KCe3S6 [P21/m] by r²SCAN+rVV10 → mean net atomic charge of K from Bader analysis 0.83 e, mean net atomic charge of Ce from Bader analysis 1.96 e, mean net atomic charge of S from Bader analysis -1.12 e
SrCa2VF8 [P2/m] by r²SCAN+U → mean net atomic charge of Sr from Bader analysis 1.71 e, mean net atomic charge of Ca from Bader analysis 1.70 e, mean net atomic charge of V from Bader analysis 1.64 e, mean net atomic charge of F from Bader analysis -0.84 e
La2Ni4AuSn3 [P-4m2] by r²SCAN → mean net atomic charge of La from Bader analysis 1.58 e, mean net atomic charge of Ni from Bader analysis -0.46 e, mean net atomic charge of Au from Bader analysis -0.81 e, mean net atomic charge of Sn from Bader analysis -0.17 e